| crystal | symmetry | functional | bulk modulus [GPa] |
|---|---|---|---|
| trigonal CoPdNi2In | P3m1, trigonal | PET-OMat-S (machine-learned potential) | 129 |
| Mg2AuGe | P4/mmm | r2SCAN meta-GGA | 72 |
| rhombohedral ScInSe3 | R3m, rhombohedral | PET-OMAD-S+D3(BJ) (machine-learned potential) | 47 |
| Li2Mg3Ti6O16 | P21 | r2SCAN meta-GGA | 125 |
| monoclinic MnSc2CrO6 | P21/c, monoclinic | r²SCAN+U | 181 |
| Ta2NbAsSb2 | Amm2 | HSE06 hybrid DFT | 155 |
| orthorhombic YCrS3 | Pnma, orthorhombic | r2SCAN meta-GGA | 92 |
| orthorhombic ordered In0.25Al0.75As | Pmm2, orthorhombic | PET-OMat-S (machine-learned potential) | 62 |